First-principles data

* ZrGe2 in Cmcm, orthorhombic: r2SCAN volume of the unit cell 219.1 Å³, number of formula units Z 4
* SrNiZnGe2 in I4mm, tetragonal: r2SCAN volume of the unit cell (10 atoms) 189.6 Å³
* AsTe in Fm-3m, cubic: r2SCAN+rVV10 volume of the unit cell (Z = 4) 202.8 Å³
* vacancy-ordered double perovskite Cs2PbCl6: PET-MAD-S 1.6 (machine-learned potential) volume of the unit cell (36 atoms) 1171 Å³
* Ni9ZnSn2 in P4/mmm, tetragonal: r2SCAN volume of the unit cell 144.6 Å³, number of formula units Z 1
* SbTeCl in P3m1: r2SCAN+rVV10 volume of the unit cell (Z = 1) 93.42 Å³
* La2Ru3Ge5 in Ibam: r2SCAN volume of the unit cell 746.8 Å³, number of formula units Z 4
* LaPd2Ga in R-3m, rhombohedral: r2SCAN+SOC volume of the unit cell (hexagonal axes) 248.6 Å³, number of atoms in the cell 12
* NiGe2 in Cmce, orthorhombic: r2SCAN volume of the unit cell (Z = 8) 355.4 Å³
* BeO in P4_2/mnm, tetragonal: r2SCAN volume of the unit cell 57.12 Å³, number of formula units Z 4, volume per atom 7.140 Å³
* WTi3 in Cmmm: PBEsol volume of the unit cell 129.4 Å³, number of formula units Z 2
* CsHS in R3m, rhombohedral: LDA volume of the unit cell (hexagonal axes) 251.1 Å³, number of atoms in the cell 9
* Ca2HgO3 in Immm: MACE-MPA-0 (machine-learned potential) volume of the unit cell 172.7 Å³, number of formula units Z 2
* BaSc2As2 in I4/mmm, tetragonal: HSE06 volume of the unit cell 270.1 Å³, number of formula units Z 2, volume per atom 27.01 Å³
* BiGaAlAs3 in C222_1, orthorhombic: HSE06 volume of the unit cell 645.9 Å³, number of atoms in the cell 24
* Sr3ZrTiRuO9 in P3m1, trigonal: MACE-MPA-0 (machine-learned potential) volume of the unit cell 197.9 Å³, number of formula units Z 1
* Mg(SH)I in P6_3mc, hexagonal: r2SCAN+rVV10 volume of the unit cell (8 atoms) 181.7 Å³
* Ga2S3 in Imm2, orthorhombic: PET-MAD-S 1.6 (machine-learned potential) volume of the unit cell 218.9 Å³, number of formula units Z 2
* MgCd3Sb8 in C222, orthorhombic: r2SCAN+rVV10 volume of the unit cell 750.5 Å³, number of formula units Z 2
* In4SnBi4 in I4/m, tetragonal: r2SCAN+rVV10 volume of the unit cell 516.6 Å³, number of formula units Z 2
* GaB2 in P6/mmm, hexagonal: PET-MAD-S 1.6 (machine-learned potential) volume of the unit cell (Z = 1) 28.86 Å³
* LiBeN in P4/nmm, tetragonal: vdW-DF3-opt2 volume of the unit cell (6 atoms) 42.54 Å³
* Ag3VO4 in Pmn2_1, orthorhombic: r2SCAN volume of the unit cell (Z = 2) 234.7 Å³
* LuOI in P4/nmm, tetragonal: r2SCAN+D4 volume of the unit cell 137.6 Å³, number of atoms in the cell 6, volume per atom 22.94 Å³